Computed values

At the r2SCAN level, CaPd2SiAs [I4mm] shows a permittivity at 633 nm (ε1) of -1.6 and a permittivity at 633 nm (ε2) of 14.

According to r2SCAN, La2Pt3Ga6 intermetallic [P-62m] has a permittivity at 633 nm (ε1) of -7.8 and a permittivity at 633 nm (ε2) of 12.

According to r2SCAN, MnCo4 intermetallic [I4/m] has a permittivity at 633 nm (ε1) of -4.6 and a permittivity at 633 nm (ε2) of 23.

According to r2SCAN, Na4MgIn3 intermetallic [P-4m2] has a permittivity at 633 nm (ε1) of -13 and a permittivity at 633 nm (ε2) of 36.

According to r2SCAN, LaMg4Ni intermetallic [Pmma] has a permittivity at 633 nm (ε1) of -10 and a permittivity at 633 nm (ε2) of 18.

At the r2SCAN level, AgGa4Sn intermetallic [C2/m] shows a permittivity at 633 nm (ε1) of -31 and a permittivity at 633 nm (ε2) of 30.

According to r2SCAN, Ca2Ag5Al4 [Fmmm] has a permittivity at 633 nm (ε1) of -9.1 and a permittivity at 633 nm (ε2) of 12.

According to r2SCAN, Ag2Au3Al intermetallic [Cmmm] has a permittivity at 633 nm (ε1) of -15 and a permittivity at 633 nm (ε2) of 8.4.